formula	symmetry	method	energy above hull [meV/atom]	cohesive energy [eV/atom]	states at Fermi level [per eV per atom]	unenhanced Sommerfeld coefficient [mJ/(mol K²)]	density [g/cm³]
Nb2V2C3	No. 12	r²SCAN	6	7.09	0.50	8.19	6.73